DFT results

crystal & space group & method & remark & result & experimental value \\
\hline
orthorhombic TiAl$_2$InO$_6$ & Pbcn, #60 & r²SCAN+U & - & density 4.97 g/cm³; energy above competing phases 84 meV/atom & - \\
triclinic C$_{10}$H$_{14}$Cu$_2$N$_4$O$_8$ & P$\bar{1}$, #2 & r²SCAN+rVV10 & - & density 2.18 g/cm³ & - \\
triclinic HfBa$_{12}$Na$_{15}$As$_{16}$ & P1, #1 & r²SCAN+rVV10 & - & density 4.53 g/cm³; energy above competing phases 24 meV/atom; cohesive energy 3.25 eV/atom; states at Fermi level 0.07 per eV per atom & - \\
amorphous Ni54Ta40P6 & - & DFT (r2SCAN) & a learned potential made the glass & density 12.943 g/cm³; mean coordination 12.073; mean bond length 2.673 Å; formation energy -0.221 eV/atom & - \\
tetragonal Mg$_6$ScY & P4/mmm, #123 & DFT (r2SCAN) & - & density 2.47 g/cm³; energy above competing phases 5 meV/atom; states at Fermi level 0.49 per eV per atom & - \\
HfZn4P4 & P-3m1 & r²SCAN+rVV10 & - & density 5.66 g/cm³; cohesive energy 3.50 eV/atom; states at Fermi level 0.228 per eV per atom & - \\
orthorhombic magnesium selenite & Pnma, #62 & r²SCAN+rVV10 & - & density 4.48 g/cm³; energy above competing phases 17 meV/atom; cohesive energy 4.43 eV/atom & - \\
a-As$_{0.21}$S$_{0.79}$ & - & a learned potential & - & density 2.481 g/cm³; number density 36.394 atoms/nm³; mean coordination 2.210 & - \\
monoclinic arsenic monosulfide & C2/c, #15 & r²SCAN+rVV10 & - & density 3.54 g/cm³ & As4S4 (realgar, P21/c): density 3.56 g/cm³ (298 K) \\
a-Ga$_{0.3}$In$_{0.29}$Sn$_{0.29}$Zn$_{0.12}$O$_{1.585}$ & - & r²SCAN+rVV10 & a learned potential made the glass & density 6.33 g/cm³ & - \\
tetragonal Ir$_3$Y$_5$ & P4/ncc, #130 & DFT (r2SCAN) & - & density 8.97 g/cm³; energy above competing phases -34 meV/atom; cohesive energy 6.08 eV/atom; states at Fermi level 0.64 per eV per atom & - \\
orthorhombic PaCu$_2$CsSe$_4$ & Amm2, #38 & DFT (r2SCAN) & - & density 5.59 g/cm³; cohesive energy 4.25 eV/atom; states at Fermi level 0.309 per eV per atom & - \\